Computed values

Within r²SCAN+rVV10, monoclinic Pb2KSbCl8 (space group #10) is found to have a conduction-band effective mass along the [101] axis of 0.25 m_e, a conduction-band effective mass along the [10−1] axis of 5.6 m_e and a b-axis electron effective mass of 5.7 m_e. Within DFT-r2SCAN, orthorhombic Hf2CoSrN4 (space group #63) is found to have an effective electron mass in the a direction of 0.48 m_e, a b-axis electron effective mass of 1.8 m_e and an electron effective mass along the c axis of 3.4 m_e. orthorhombic TaGd2CeO7 (space group #63) was studied in r²SCAN+U, where its electron effective mass along the c axis equals 0.99 m_e, its b-axis electron effective mass equals 2.7 m_e and its effective electron mass in the a direction equals 4.4 m_e. Within DFT-r2SCAN, tetragonal K2O2Cl (space group #139) is found to have a mn* parallel to the (001) plane of 10 m_e and an electron effective mass along the c axis of 6.6 m_e.